First-principles data

amorphous In$_{0.72}$Ga$_{0.12}$Sn$_{0.09}$Zn$_{0.07}$O$_{1.51}$ / r²SCAN+rVV10 (remark: a learned potential made the glass) / mass per unit volume: 6.56 g/cm3
Cu$_{6}$SnWSe$_{4}$S$_{4}$ (Imm2) / r2SCAN meta-GGA (remark: without LO-TO splitting) / highest optical phonon frequency at Γ: 427 cm-1
Y$_{3}$PdAg$_{2}$In$_{3}$ (P$\bar{6}$2m) / r2SCAN meta-GGA (remark: metallic, and in good metals electrons carry most of the heat) / K/μ: 2.10 / P-wave velocity V$_{P}$: 4.25 km s⁻¹ / transverse wave speed c$_{T}$: 2.29 km s⁻¹ / mean sound speed: 2.56 km s⁻¹ / θ$_{D}$: 269 K / minimum lattice thermal conductivity κ$_{min}$: 0.61 W/m·K
Ni$_{2}$CrV$_{3}$(PO$_{4}$)$_{6}$ (P1) / r²SCAN+U / CBM effective mass: 21.00 m₀
Rb$_{3}$Pb$_{2}$CeS$_{6}$ (C2/m) / r²SCAN+rVV10 / ρλ product along the least favorable axis: 891 ×10⁻¹⁶ Ω m²
Ca$_{6}$Au$_{5}$Bi (Cmmm) / r2SCAN meta-GGA / incompressibility: 51 GPa
P2/c InNbO$_{4}$(110) on top of Cmc2$_{1}$ Rb$_{2}$S$_{3}$(100) / r²SCAN+rVV10 with HSE06 band edges / ΔE$_{v}$ (InNbO$_{4}$ relative to Rb$_{2}$S$_{3}$): -3.28 eV / ΔE$_{c}$ (InNbO$_{4}$ relative to Rb$_{2}$S$_{3}$): -0.80 eV
ZrSnSb (P4/nmm) / r2SCAN meta-GGA / net magnetic moment μ: 0.00 μB/atom